PBE run on HoAu (Cmcm) finished: volume of the conventional unit cell (8 atoms) = 189.5 Å³
r2SCAN run on PdSn2 (I4/mcm) finished: volume of the conventional unit cell = 252.7 Å³, number of atoms in the cell = 12
PBEsol run on LaY5As6 (C2/m) finished: volume of the conventional unit cell = 589.4 Å³, number of formula units Z = 2
LDA run on Al2NAs (P3m1) finished: volume of the conventional unit cell (4 atoms) = 62.06 Å³